Calculated properties

Zn5Ga7 (space group C2/m) by r2SCAN meta-GGA → width of the energy range where the principal components of Re ε differ in sign 0.00 eV, average interband ε₂ between 800 and 2500 nm 104